Crystal & Symmetry & Case & Method & Remark & Result \\
\hline
Mg23 Si1 Y6 & Fm-3m, cubic & - & r2SCAN & - & cell volume per atom 24 Å3/atom \\
Ca4 Ga3 Li1 N6 & Im-3m, cubic & - & LDA & - & wavenumber of the lowest-lying optical phonon at the Brillouin zone centre (negative if imaginary) -141.3 1/cm \\
CaPdUO6 & P-31c & - & r2SCAN & - & electric field gradient V$_{zz}$ at O 11.4 ×10²¹ V/m²; electric field gradient asymmetry η at the oxygen nucleus 0.30; O quadrupolar coupling magnitude 7.06 MHz; highest pure quadrupole resonance frequency of oxygen 2.08 MHz \\
Au1 H5 Na2 & I4mm, tetragonal & - & PBEsol+D3 & without LO-TO splitting & top zone-centre optical mode 2001 1/cm \\
Cs2KSn2F7 & C2/m & - & r2SCAN & - & hole effective mass along b 2.2 m_0; hole effective mass at 23° from [10−1] 2.7 m_0; hole effective mass at 4° from [101] 5.0 m_0 \\
GaAl2Te3 & C2/m & - & r2SCAN+rVV10 & - & closest Ga–Al contact distance 2.47 Å; Al–Al nearest-neighbor distance 2.55 Å; closest Al–Te contact distance 2.63 Å \\
(10-1) Sc1 Te3 Y1 surface & P2$_{1}$/m, monoclinic & Te-terminated, with Te and Sc beneath & r2SCAN+rVV10 & - & Te surface-atom displacement along the outward normal, referenced to the slab center 0.06 Å \\
Gd7CoI12 & P1 & - & r2SCAN+rVV10 & - & occupation n_5d per Gd atom 2.1; occupation n_4f per Gd atom 7.1; normalized first moment of the occupied Gd 4f projected density of states about the VBM -6.13 eV; occupation n_3d per Co atom 7.7; normalized first moment of the occupied Co 3d projected density of states about the VBM -2.21 eV; occupation n_5p per I atom 5.3 \\
Ba7Br2Cl12 & P-6 & at 300 K & r2SCAN+rVV10 & - & median phonon mean free path for heat conduction 5.4 nm; median group speed of heat-conducting phonon modes 1.6 km/s; median phonon scattering time for heat-carrying modes 3.4 ps \\
Ag4 Bi1 Sb3 Sr2 & P-4m2, tetragonal & - & r2SCAN+rVV10 & - & ρλ figure of merit along the worst transport axis 189 ×10⁻¹⁶ Ω m² \\
amorphous La2O3 & - & Se on O's site, mean over sites & HSE06 & this method failed its lab check; a learned potential made the glass & Hubbard correlation energy U_eff of the center with charge +1 -1.10 eV \\
(001) Ge1 O5 Y2 surface & C2/c, monoclinic & Y-terminated, with O beneath, from the bulk band edges & HSE06 & - & surface ionisation energy 6.8 eV \\
tetragonal Y$_{2}$BiO$_{2}$ (001) on a cubic NaCl (100) substrate & - & - & r2SCAN+rVV10 & this method failed a lab check: work of separation & work per unit area to separate the interface into two free surfaces 0.302 J m-2 \\
Ge10 Ir4 Y5 & P4/mbm, tetragonal & - & r2SCAN & - & shear modulus of elasticity 60 GPa; elastic modulus 155 GPa \\
(11-20) Ag1 Cu2 Ni1 surface & R3m, rhombohedral & d$_{slab}$ = 3.9 Å & PBEsol & - & workfunction 4.5 eV \\
Bi2 O6 W1 & Cmc2$_{1}$, orthorhombic & - & HSE06 & - & calculated bandgap energy 3.6 eV \\
Ag1 Cs3 O2 & Pnnm, orthorhombic & - & r2SCAN+rVV10 shifted to the HSE06 gap & - & refractive index n$_{a}$ at 589 nm 1.99; refractive index along the b axis at 589 nm 2.02; n (E ∥ c, λ = 589 nm) 2.01 \\
Nd4 O11 Re2 & P4$_{2}$/n, tetragonal & - & r2SCAN & - & basal-plane hole effective mass 12 m_0; m$_{h}$* along c 20 m_0 \\
CrRu & Cmmm & - & r2SCAN & metallic, and in good metals electrons carry most of the heat & B/G ratio 2.09; v$_{l}$ 5.83 km/s; transverse wave speed c$_{T}$ 3.15 km/s; average speed of sound 3.52 km/s; Debye temperature 445 K; minimum lattice thermal conductivity 1.2 W/m·K \\
InAs/Ga$_{0.5}$Al$_{0.5}$Sb heterojunction on a (001) GaSb substrate & - & - & HSE06 + spin-orbit coupling & - & band offset CBM(Al$_{0.5}$Ga$_{0.5}$Sb) − CBM(InAs) 1.29 eV; band offset VBM(InAs) − VBM(Al$_{0.5}$Ga$_{0.5}$Sb) -0.373 eV; calculated E$_{g}$(InAs) 0.263 eV; calculated E$_{g}$(Ga0.5Al0.5Sb) 1.18 eV \\
Au1 Ba2 Ga1 Rh1 & P4/nmm, tetragonal & - & r2SCAN & - & shear modulus of elasticity 15.8 GPa; elastic modulus 40.4 GPa; Poisson ratio (ν) 0.28; density ρ 6.84 g/cm³; bulk modulus 25.1 GPa; universal elastic anisotropy (A$_{U}$) 2.3 \\
Cu3 In4 Ni5 & P3m1, trigonal & - & LDA & - & electronic density of states near the Fermi level (within about 0.4 eV) 0.578 states/eV per atom \\
P5 Yb1 & P2$_{1}$, monoclinic & - & r2SCAN & - & P–P nearest-neighbor distance 2.17 Å; closest Yb–P contact distance 2.88 Å \\
Ag1 In1 S2 & R3m, rhombohedral & - & r2SCAN + spin-orbit coupling & - & energy separation of the spin-split valence bands 28 meV; spin-orbit-induced spin splitting in the conduction band 0.00 meV; spin-splitting parameter α of the conduction band 0.09 eV Å \\